When the fcc Pd(111)/monoclinic GaTe(20-1) interface is calculated with r2SCAN+rVV10 (remark: this method failed a lab check: work of separation), the work per unit area to separate the interface into two free surfaces is 1.21 J m⁻². We ran GGA-PBEsol on Cu2ZnGeTe4 (Fmm2) and found that its volume per atom is 26.6 A^3/atom. We ran r²SCAN on TiNb5 (Cmmm) and found that its Drude plasma energy ħΩ_p is 6.21 eV, its root mean square (RMS) electron velocity on the Fermi surface is 4.28 ×10⁵ m/s, its ρ·λ is 5.99 ×10⁻¹⁶ Ω m², its minimum unscreened plasma frequency is 5.68 eV, its maximum Drude plasma frequency is 7.11 eV and its figure of merit ρλ along the optimal transport axis is 4.52 ×10⁻¹⁶ Ω m². When CsLuFeSe3 (P21/m) is calculated with r2SCAN+rVV10, the average Bader charge of Cs is 0.80 e, the average Bader charge of Lu is 1.91 e, the average Bader charge of Fe is 0.83 e and the average Bader charge of Se is -1.18 e. When Sr2Ga3Sn (Fmmm) is calculated with r²SCAN, the dip position in the reflection spectrum is 450 nm and the minimum reflectance of the dip is 41 %. When LaFe2PaO8 (I-4m2) is calculated with HSE06, the calculated minimum direct energy gap is 2.02 eV and the calculated Eg (with SOC) is 1.67 eV. We ran r2SCAN+U+rVV10 on CsAgNiCl6 (P312) and found that its calculated minimum direct energy gap is 0.61 eV. When cubic ZnSe(100) on top of orthorhombic CaZrO3(010), fit 3 is calculated with r2SCAN+rVV10 with HSE06 band edges, the valence band offset ΔEv (positive if lower in the substrate) is 1.92 eV and the conduction band offset ΔEc (positive if lower in the substrate) is -1.37 eV. We ran r2SCAN+rVV10 on 2H-WS2 (P63/mmc) and found that its W 5d orbital occupancy per atom is 4.9, its centre of gravity of the occupied W 5d states with respect to the top of the valence band is -3.98 eV, its S 3p orbital occupancy per atom is 4.3 and its centre of gravity of the occupied S 3p states with respect to the top of the valence band is -4.24 eV. We ran r²SCAN on GdVO4 (I41/amd) (remark: in its own antiferromagnetic order) and found that its magnetic moment is 0.00 μB per atom. When LaPd4GaAl2 (R-3m) is calculated with r²SCAN, the abs. cross section per particle volume (small sphere in water, 400–700 nm) is 30 μm²/μm³ and the abs. cross section per particle volume (small sphere in water, 700–1350 nm) is 3.9 μm²/μm³. When Cs4CaSn3Cl12 (Im-3m) is calculated with r2SCAN+rVV10, the ΔE(VB1–VB2) is 1.64 eV. When La2AgAu4Ge3 (P-4m2) is calculated with r²SCAN, the La 5d orbital occupancy per atom is 2.1, the centre of gravity of the occupied La 5d states with respect to the Fermi energy is -2.68 eV, the La 4f orbital occupancy per atom is 0.2, the centre of gravity of the occupied La 4f states with respect to the Fermi energy is -1.97 eV, the Ag 4d orbital occupancy per atom is 9.8 and the centre of gravity of the occupied Ag 4d states with respect to the Fermi energy is -4.90 eV. We ran r²SCAN on a self-trapped electron in Ga3AlN4 (P-43m) (remark: no self-trapped carrier was found) and found that its E_trap is 0.00 eV. We ran r²SCAN on SrMgCu (C2/m) and found that its spectral extent of optical hyperbolicity is 0.00 eV and its average interband contribution to Im(ε) in the 800–2500 nm range is 34. When NaSr2PuO6 (P21/c) is calculated with r²SCAN, the VB effective density of states at room temperature is 3e+20 cm^-3, the VB1–VB2 splitting in the spin channel of the VBM is 0.00 eV and the separation of the valence-band edges of the two spin channels is 0.12 eV. When CuCoS4 (P2/m) is calculated with r²SCAN, the μ_Co is 1.23 μB. When NaAg3Br4 (I-42m) is calculated with HSE06, the calculated electronic band gap is 2.96 eV. When Y3AlVS7 (P63) is calculated with r²SCAN, the G-modulus is 40.3 GPa, the Young's modulus E is 100 GPa, the Poisson coefficient is 0.24, the theoretical density is 3.82 g/cm3, the incompressibility K is 65.5 GPa and the elastic anisotropy (universal index) is 0.08. We ran r2SCAN with HSE06 band edges on NbN on top of GaAs(110) (remark: this method failed a lab check: a barrier's change between two contacts on one III–V crystal; this method failed a lab check: a barrier's change between two nitrides or other such compounds on Si or Ge) and found that its n-type SBH is 0.74 eV and its p-type SBH is 0.49 eV. Experimentally, NbN on GaAs has a Schottky barrier for electrons of 0.73 eV (n-type, after 800 C 10 s anneal, I-V). When Rb2Li2ZrSe4 (C2/m) is calculated with r2SCAN+rVV10, the magnitude of e²qQ/h at the Li site is 0.032 MHz, the highest-frequency Li NQR line is 0.016 MHz, the principal component of the electric field gradient at the zirconium site is -4.38 ×10²¹ V/m², the electric field gradient asymmetry η at the zirconium nucleus is 0.37, the magnitude of e²qQ/h at the Zr site is 18.7 MHz and the highest-frequency Zr NQR line is 5.46 MHz. When a S-on-Se substitution in RuPSe (P21/c) (in the growth that favours it most) is calculated with r2SCAN with HSE06 band edges, the energy of formation for net charge 0 with the electron chemical potential at the VBM is 0.26 eV and the energy of formation for net charge -3 with the electron chemical potential at the VBM is 3.46 eV. When Sc4Mg5Ni2 (P2/m) is calculated with r²SCAN, the volume per atom is 21.2 A^3/atom. When a random alloy of Ba3Bi0.5Sb0.5N (P63/mmc) is calculated with HSE06, the energy of the lowest conduction band near the k-point (0, 0, 0.21) above the valence-band top is 1.54 eV.